orthorhombic NiGe (space group Pnma), spin-orbit: if heavy by phonons alone in r2SCAN, at 300 K => phonon-limited resistivity at 300 K in r2SCAN, with any correction for spin-orbit coupling 10.84 μΩ cm, mean free path of electrons at 300 K in r2SCAN, with any correction for spin-orbit coupling 13.0 nm